Simulation summary

TiW2NbCo8 (space group P3m1) was studied in r2SCAN (remark: doubtful; another spin order may be lower), where its magnetic moment equals 13.68 μB/formula unit.

Within r2SCAN+rVV10, VSbO5 (space group C2/c) is found to have a magnetic moment of 0.00 μB per formula unit.

Ba16LaBi8In7O48 (space group Fm-3m) was studied in r2SCANh, where its total spin moment equals 0.00 μB/formula unit.

Ca2CrRuO6 (space group P21/c) was studied in r2SCAN, where its magnetic moment equals 4.0 μB per formula unit.

Within r2SCAN, K2Cu2ThS4 (space group C2/m) is found to have a total spin moment of 0.00 μB per formula unit.

Within r2SCAN, CoPt2 (space group Immm) is found to have a magnetic moment of 2.77 μB/formula unit.

tin niobate (space group P3) was studied in r2SCAN, where its net moment per formula unit equals 0.00 μB.

Cd14AuScZr2Ti14O48 (space group R3) was studied in r2SCAN, where its total magnetic moment equals 0.00 μB/formula unit.

bismuth telluroiodide (space group Pnma) was studied in r2SCAN+D4, where its total magnetic moment equals 0.00 μB per formula unit.

La2Ir3Si (space group R-3m) was studied in r2SCAN, where its magnetic moment per formula unit equals 0.00 μB.

Within r2SCAN, ZrCo3Si2 (space group C2/m) is found to have a net moment per formula unit of 0.00 μB.

Li2NiBr5 (space group Cm) was studied in vdW-DF-cx, where its magnetic moment equals 0.00 μB per formula unit.